r2SCAN gives MgPdSrZn [R3m] a bare conduction-electron plasma energy E_p of 5.37 eV, a lowest principal unscreened plasma frequency of 3.66 eV, an energy of the lowest plasmon mode of 7.34 eV, a negative of the ratio of the real to the imaginary part of the permittivity at 633 nm of 1.7, an opaque-surface solar absorptance α_sol of 29 % and a visible transmittance T_vis at a film thickness of 10 nm of 55 %.

r2SCAN predicts that CrGaIr2 [P4/mmm] has a bare conduction-electron plasma energy E_p of 4.45 eV, a lowest principal unscreened plasma frequency of 3.93 eV, an energy of the lowest plasmon mode of 16.29 eV, an opaque-surface solar absorptance α_sol of 40 %, a visible transmittance T_vis at a film thickness of 10 nm of 20 % and a width of the hyperbolic frequency range of 0.00 eV.

r2SCAN gives LaSn4 [Imma] a bare conduction-electron plasma energy E_p of 4.43 eV, a lowest principal unscreened plasma frequency of 4.27 eV, an energy of the lowest plasmon mode of 13.32 eV, a negative of the ratio of the real to the imaginary part of the permittivity at 633 nm of 0.74, an opaque-surface solar absorptance α_sol of 26 % and a visible transmittance T_vis at a film thickness of 10 nm of 19 %.

r2SCAN predicts that NdNi2Bi2 [P4/nmm] has a bare conduction-electron plasma energy E_p of 3.75 eV, a lowest principal unscreened plasma frequency of 3.15 eV, an energy of the lowest plasmon mode of 13.87 eV, a negative of the ratio of the real to the imaginary part of the permittivity at 633 nm of 0.06, an opaque-surface solar absorptance α_sol of 44 % and a visible transmittance T_vis at a film thickness of 10 nm of 28 %.

r2SCAN predicts that HfPd5Pt6 [P2/m] has a bare conduction-electron plasma energy E_p of 4.89 eV, a lowest principal unscreened plasma frequency of 4.26 eV, a negative of the ratio of the real to the imaginary part of the permittivity at 633 nm of 0.62, an opaque-surface solar absorptance α_sol of 28 %, a visible transmittance T_vis at a film thickness of 10 nm of 20 % and a width of the hyperbolic frequency range of 0.00 eV.

r2SCAN gives Al2HfLaNi4 [P-6m2] a bare conduction-electron plasma energy E_p of 3.92 eV, a lowest principal unscreened plasma frequency of 2.18 eV, an energy of the lowest plasmon mode of 13.88 eV, an opaque-surface solar absorptance α_sol of 42 %, a visible transmittance T_vis at a film thickness of 10 nm of 27 % and a width of the hyperbolic frequency range of 0.00 eV.

r2SCAN gives As12Ru4Y [Im-3] a bare conduction-electron plasma energy E_p of 1.57 eV, an energy of the lowest plasmon mode of 19.84 eV, an opaque-surface solar absorptance α_sol of 54 %, a visible transmittance T_vis at a film thickness of 10 nm of 24 % and a ⟨ε_2^inter⟩ (800–2500 nm) of 9.3.

r2SCAN gives Ag4RuSc5 [P4/mmm] a bare conduction-electron plasma energy E_p of 4.57 eV, an energy of the lowest plasmon mode of 11.38 eV, a negative of the ratio of the real to the imaginary part of the permittivity at 633 nm of 0.11, an opaque-surface solar absorptance α_sol of 43 %, a visible transmittance T_vis at a film thickness of 10 nm of 43 % and a width of the hyperbolic frequency range of 0.00 eV.